First-principles data

1. Al0.125Ga0.875P0.5Sb0.5/Ge on Ge(110): HSE06 with spin–orbit coupling (remark: this method failed a lab check: barrier for electrons) E_c(Ge) - E_c(Al0.125Ga0.875P0.5Sb0.5) -0.053 eV
2. InxAl1−xN (x = 0.125)/AlxGa1−xN (x = 0.5625) interface (substrate: GaN(0001)): HSE06 with spin–orbit coupling E_c(Al0.5625Ga0.4375N) - E_c(In0.125Al0.875N) 0.006 eV, calculated energy gap of In0.125Al0.875N 4.338 eV, calculated energy gap of Al0.5625Ga0.4375N 4.217 eV
3. AlAs1−xPx (x = 0.5)/GaAs1−xPx (x = 0.125) interface (substrate: GaAs0.6875P0.3125(001)): HSE06 with spin–orbit coupling E_c(GaAs0.875P0.125) - E_c(AlAs0.5P0.5) 0.272 eV, E_v(AlAs0.5P0.5) - E_v(GaAs0.875P0.125) -0.801 eV, calculated energy gap of AlAs0.5P0.5 2.031 eV, calculated energy gap of GaAs0.875P0.125 1.502 eV
4. InAs/AlAs1−xSbx (x = 0.875) interface (substrate: InAs(110)): HSE06 with spin–orbit coupling E_c(AlAs0.125Sb0.875) - E_c(InAs) 1.35 eV, E_v(InAs) - E_v(AlAs0.125Sb0.875) -0.162 eV, calculated energy gap of InAs 0.300 eV, calculated energy gap of AlAs0.125Sb0.875 1.49 eV
5. ZnS0.6875Te0.3125/Ge on Ge(110): HSE06 with spin–orbit coupling (remark: this method failed a lab check: barrier for electrons) E_c(Ge) - E_c(ZnS0.6875Te0.3125) -0.069 eV
6. In0.125Al0.8125Ga0.0625Sb/AlxGa1−xSb (x = 0.1875) interface (substrate: GaSb(001)): HSE06 with spin–orbit coupling E_c(Al0.1875Ga0.8125Sb) - E_c(In0.125Al0.8125Ga0.0625Sb) -0.292 eV, E_v(In0.125Al0.8125Ga0.0625Sb) - E_v(Al0.1875Ga0.8125Sb) -0.226 eV, calculated energy gap of In0.125Al0.8125Ga0.0625Sb 1.318 eV, calculated energy gap of Al0.1875Ga0.8125Sb 0.800 eV
7. Si1−xGex (x = 0.875)/Si1−xGex (x = 0.21875) interface (substrate: Si0.5Ge0.5(001)): HSE06 with spin–orbit coupling E_c(Si0.78125Ge0.21875) - E_c(Si0.125Ge0.875) -0.462 eV, E_v(Si0.125Ge0.875) - E_v(Si0.78125Ge0.21875) 0.556 eV, calculated energy gap of Si0.125Ge0.875 0.777 eV, calculated energy gap of Si0.78125Ge0.21875 0.870 eV
8. Hg0.125Mg0.875S0.75Te0.25/InP interface (substrate: InP(110)): HSE06 with spin–orbit coupling (remark: this method failed a lab check: barrier for electrons) E_c(InP) - E_c(Hg0.125Mg0.875S0.75Te0.25) -0.284 eV